DFT results

Q: What does optPBE-vdW give for PtPd (No. 65) (remark: doubtful: the cells may differ in a second way, such as a distortion that only some of them made, so their differences needn't come from the stated change)?
A: The density of states within about 0.2 eV of the Fermi level is 1.334 states/eV per atom.

Task: estimate the DFT (r2SCAN) result for a (010)-oriented slab of SnIn5Au3 (around 14 Å thick, {110} surface in the parent cubic setting, substitutional Sb on the outermost In sites) (remark: doubtful).
Answer: density of states within about 0.2 eV of the Fermi level 0.343 states/eV per atom

Task: estimate the SOGGA11 result for RuW2Ta3 (No. 123).
Answer: density of states within about 0.2 eV of the Fermi level 0.544 states/eV per atom

Task: estimate the r2SCAN+SOC result for Rh2LaP2 (No. 129).
Answer: density of states within about 0.2 eV of the Fermi level 0.549 states/eV per atom

Q: What does rev-vdW-DF2 give for CuV (No. 221) (fixed VRu cell)?
A: The density of states within about 0.2 eV of the Fermi level is 1.123 states/eV per atom, the mean Fermi velocity is 2.095 10⁵ m/s, the elastic constant C11 is 136.9 GPa, the elastic constant C12 is 142.6 GPa and the elastic constant C44 is 73.09 GPa.

Task: estimate the TM result for scandium digermanide (ScGe2) (No. 63) ((001) in-plane biaxial strain of -0.8%).
Answer: density of states within about 0.2 eV of the Fermi level 0.383 states/eV per atom

Task: estimate the hybrid DFT (HSE06) result for Cr5Ta3 (No. 123).
Answer: density of states within about 0.2 eV of the Fermi level 0.450 states/eV per atom

Q: What does rev-vdW-DF2 give for titanium diselenide (TiSe2) (No. 186) ((0001) in-plane biaxial strain of -1.6%)?
A: The density of states within about 0.2 eV of the Fermi level is 0.349 states/eV per atom, the energy relative to the unstrained cell is 4.014 meV/atom and the mean in-plane stress, positive in tension is -1.911 GPa.

Task: estimate the DFT (r2SCAN) result for Ga4Sc2Er (No. 139) (remark: doubtful).
Answer: density of states within about 0.2 eV of the Fermi level 1.245 states/eV per atom and spin polarisation near the Fermi level -50.29 %

Q: What does HISS give for V6CSb (R-3)?
A: The density of states within about 0.2 eV of the Fermi level is 0.486 states/eV per atom.

Q: What does DFT (r2SCAN) give for Ru3TaSc2Si3 (No. 38)?
A: The density of states within about 0.2 eV of the Fermi level is 0.378 states/eV per atom.

Q: What does DFT (r2SCAN) give for In2Te (No. 12) (remark: doubtful)?
A: The density of states within about 0.2 eV of the Fermi level is 0.351 states/eV per atom.

Q: What does DFT (PBEsol) give for CrLa2MgO6 (No. 148) ((0001) in-plane biaxial strain of +0.8%)?
A: The density of states within about 0.2 eV of the Fermi level is 0.527 states/eV per atom, the spin polarisation near the Fermi level is 100 %, the largest spin moment on one atom is 1.869 μB, the energy relative to the unstrained cell is 1.367 meV/atom and the mean in-plane stress, positive in tension is 2.591 GPa.

Task: estimate the r2SCAN-L result for GaIrMgSr (No. 160).
Answer: density of states within about 0.2 eV of the Fermi level 0.584 states/eV per atom

Q: What does AM05 give for In3Pt2 (No. 164)?
A: The density of states within about 0.2 eV of the Fermi level is 0.237 states/eV per atom.

Task: estimate the DFT (r2SCAN) result for ordered Hf0.5Ti0.5Ta2 (No. 216).
Answer: density of states within about 0.2 eV of the Fermi level 2.267 states/eV per atom, Drude plasma energy (mean over directions) 4.038 eV and resistivity times mean free path, ρλ (mean over directions) 7.331 10⁻¹⁶ Ω m²

Task: estimate the DFT (PBEsol) result for CoPd2Zn (P4mm).
Answer: density of states within about 0.2 eV of the Fermi level 0.800 states/eV per atom, mean Fermi velocity 3.119 10⁵ m/s, spin polarisation near the Fermi level -53.16 %, largest spin moment on one atom 1.589 μB, magnetocrystalline anisotropy (positive for an easy axis) 0.091 meV/atom and magnetocrystalline anisotropy per volume (positive for an easy axis) 1.114 MJ/m³

Task: estimate the DFT-LDA result for PbTi4SiC2 (No. 187).
Answer: density of states within about 0.2 eV of the Fermi level 0.395 states/eV per atom

Task: estimate the hybrid DFT (HSE06) result for ordered Ba0.5Sr0.5HgSb (No. 164) (2 GPa).
Answer: density of states within about 0.2 eV of the Fermi level 0.261 states/eV per atom

Task: estimate the LDA (VWN) result for CuV3 (No. 65) (fixed V3Pd cell).
Answer: density of states within about 0.2 eV of the Fermi level 1.137 states/eV per atom and mean Fermi velocity 2.598 10⁵ m/s

Task: estimate the DFT-LDA result for the (100) surface of Cu5Ni (No. 12) (7.5-Å-thick slab).
Answer: density of states within about 0.2 eV of the Fermi level 0.474 states/eV per atom

Q: What does SG4 give for the (11-20) surface of Mo4W3Ta2 (No. 164) (4.5-Å-thick slab)?
A: The density of states within about 0.2 eV of the Fermi level is 0.925 states/eV per atom.

Task: estimate the HSE12s result for IrBaO2 (No. 63) ((010) in-plane biaxial strain of +1%).
Answer: density of states within about 0.2 eV of the Fermi level 0.368 states/eV per atom, energy relative to the unstrained cell 1.917 meV/atom and mean in-plane stress, positive in tension 1.747 GPa

Q: What does rSCAN give for RuYPO (No. 129)?
A: The density of states within about 0.2 eV of the Fermi level is 0.288 states/eV per atom.